Calculated properties

Formula, Symmetry, Case, Method, Remark, Formation energy [eV per atom]
YHfCu6, Pmm2, -, r2SCAN, -, -0.13
InPd2Se3, "P-3m1, No. 164", -, r²SCAN+rVV10, -, -0.46
Tl3Cu2PdF9, C2, -, r²SCAN+U, -, -1.84
EuHCl, P4/nmm, -, r2SCAN, -, -1.78
Al3CuTiSc, "P3m1, No. 156", 1 + 1 superlattice, LDA, doubtful: it includes the strain energy of another functional's geometry, -0.38
Ir3Sr5O12, "P-62m, No. 189", -, r2SCAN, -, -2.08
AlAu6Ti5, "Immm, No. 71", -, r2SCAN, -, -0.45
InCuPdZr, "F-43m, No. 216", -, PET-OMat-S (machine-learned potential), -, -0.48